Computed values

Within r²SCAN, YSi2 (R-3m) (remark: doubtful) is found to have a Drude plasma energy (in the basal plane) of 4.890 eV.